First-principles data

zinc-blende AlAs (space group F-43m) by LDA -> magnetic moment per formula unit 0.00 μB